First-principles data

[DFT-HSE06] NbTa3K4O12 (R-3m): unit cell volume (hexagonal axes) = 759.6 Å³, number of formula units Z = 3
[BEEF-vdW] H2Hg2O3 (P-3m1): unit cell volume (7 atoms) = 93.31 Å³, volume per atom = 13.33 Å³
[DFT-r2SCAN] CrCeOSe2 (C2/m): cell volume = 374.4 Å³, number of atoms in the cell = 20
[DFT-PBEsol] Ga2PAs (P-4m2): unit cell volume (8 atoms) = 170.7 Å³, volume per atom = 21.34 Å³
[DFT-PBEsol] Ni2CoMoSi5 (Imm2): unit cell volume = 238.6 Å³, number of formula units Z = 2, volume per atom = 13.26 Å³
[r2SCAN+rVV10] ThWGe2 (Pnma): cell volume (16 atoms) = 323.5 Å³, volume per atom = 20.22 Å³
[LAK] Al6IrLa (P4/mmm): unit cell volume (Z = 1) = 156.4 Å³
[DFT-PBEsol] Nb2Ta2C5 (Cm): unit cell volume (18 atoms) = 212.8 Å³, volume per atom = 11.82 Å³
[r2SCAN+rVV10] AuAg2TlBr6 (P1): unit cell volume = 303.8 Å³, number of atoms in the cell = 10
[MACE-MPA-0 (machine-learned potential)] TiNb2HfO8 (Imm2): volume of the conventional unit cell = 289.3 Å³, number of atoms in the cell = 24
[DFT-PBE] Pd2MnN (I4/mmm): volume of the unit cell (Z = 2) = 99.68 Å³
[DFT-PBE] GaAlSb2 (Pmc21): cell volume V (8 atoms) = 240.8 Å³, volume per atom = 30.10 Å³
[DFT-r2SCAN] Sr6MgSnB6O18 (R-3): unit cell volume (hexagonal axes) = 1159 Å³, number of formula units Z = 3
[DFT-PBE] Ni2Co3Si10 (C2/m): cell volume V (Z = 2) = 392.2 Å³
[MACE-MPA-0 (machine-learned potential)] In5P2As3 (I-4m2): unit cell volume = 568.7 Å³, number of formula units Z = 2
[DFT-HSE06] Nb3Se (Pm-3n): cell volume V (8 atoms) = 132.2 Å³, volume per atom = 16.52 Å³